First-principles data

Zr-Au-Ag compound Zr₂AuAg (P4/mmm) | r²SCAN | unit-cell volume (4 atoms): 78.62 Å³
Sr-Ag-Au-Sn compound SrAgAuSn₂ (I-4m2) | r²SCAN | unit-cell volume (10 atoms): 255.2 Å³
RbTlS (rubidium thallium sulfide) (P3m1) | r²SCAN | unit-cell volume (3 atoms): 103.6 Å³ | volume per atom: 34.52 Å³
protactinium monoxide (Pm-3m) | r²SCAN | unit-cell volume (6 atoms): 104.3 Å³
Tl₂AgAsTe₂ (I-4m2) | r2SCAN+SOC | unit-cell volume: 402.3 Å³ | number of formula units Z: 2
BaSrHf₂O₆ (barium strontium hafnium oxide) (Pmm2) | MACE-MPA-0 (machine-learned potential) | unit-cell volume (10 atoms): 145.2 Å³ | volume per atom: 14.53 Å³
Lu5In3 (P63/mcm) | LDA | unit-cell volume: 397.4 Å³ | number of formula units Z: 2
Ni₄Mg₂AsP₃ (Amm2) | HSE | unit-cell volume: 272.4 Å³ | number of formula units Z: 2
Sc-Hf-Zr compound ScHfZr₂ (Cmmm) | PET-MAD-S 1.6 (machine-learned potential) | unit-cell volume: 187.6 Å³ | number of formula units Z: 2
Hg3AsI3 (Pm) | r2SCAN+rVV10 | unit-cell volume (7 atoms): 244.3 Å³
Hf-Ti-Mo-Rh compound HfTiMoRh (P4mm) | r²SCAN | unit-cell volume: 65.68 Å³ | number of atoms in the cell: 4
ZrTiCaPbO₆ (F-43m) | r²SCAN | unit-cell volume: 518.6 Å³ | number of formula units Z: 4
MgCu2-type Rh₂Ba | GGA-PBE | unit-cell volume: 499.1 Å³ | number of formula units Z: 8
BeGeN₂ (Pna2₁) | PET-MAD-S 1.6 (machine-learned potential) | unit-cell volume (16 atoms): 146.8 Å³ | volume per atom: 9.174 Å³
Ba2BiTaO6 (I4/m) | CHGNet 0.3.0 (machine-learned potential) | unit-cell volume (Z = 2): 325.8 Å³
ScNbGe₂ (scandium niobium germanide) (Pmn2₁) | GGA-PBE | unit-cell volume (Z = 2): 142.2 Å³
silicon diselenide (P-3m1) | rev-vdW-DF2 | unit-cell volume: 65.01 Å³ | number of atoms in the cell: 3
Sr₂ZrSnO₆ (strontium zirconium tin oxide) (C2/m) | rigid-ion Morse (force field) | unit-cell volume (Z = 2): 274.9 Å³
Pb2CdZnSe4 (Pm) | HSE | unit-cell volume: 256.6 Å³ | number of formula units Z: 1
Au₂AgSb (gold silver antimonide) (P4/mmm) | r²SCAN | unit-cell volume (Z = 1): 78.24 Å³
Sc-Au-Ga compound ScAuGa (P-62m) | r²SCAN | unit-cell volume: 163.8 Å³ | number of atoms in the cell: 9 | volume per atom: 18.20 Å³
HfCoPdSi₂ (hafnium cobalt palladium silicide) (Cmme) | PET-OMat-S (machine-learned potential) | unit-cell volume: 291.6 Å³ | number of atoms in the cell: 20 | volume per atom: 14.58 Å³
Sc-Rh-Pt compound Sc₂RhPt (P4/mmm) | MACE-MPA-0 (machine-learned potential) | unit-cell volume: 69.29 Å³ | number of atoms in the cell: 4
BiSb (R3m) | PET-OMat-S (machine-learned potential) | unit-cell volume (hexagonal axes, 6 atoms): 205.7 Å³ | volume per atom: 34.28 Å³